PBE run on Ta4IrB4 (space group No. 12) finished: total spin moment per formula unit = 0.00 μB
PBEsol run on Fe3Co3Cu4 (space group No. 156) (remark: another spin order may be lower) finished: total spin moment per formula unit = 11.28 μB
r2SCAN run on LaAlTeO6 (space group No. 188) finished: total spin moment per formula unit = 0.00 μB
r2SCAN run on Ba3Rh4Sn4 (space group No. 217) finished: total spin moment per formula unit = 0.00 μB